tetragonal Mg₂TaPt₃ (space group P4/mmm, tetragonal), Cd at the Mg position, on 1 of 8 sublattice sites
functional: DFT (r2SCAN)
substitutional energy: 0.9 eV

tetragonal yttrium disilicide, Ta at the Y position, on 1 of 10 sublattice sites
functional: rMS-RPBEl
remark: doubtful: it includes the strain energy of another functional's geometry
substitutional energy: 2.9 eV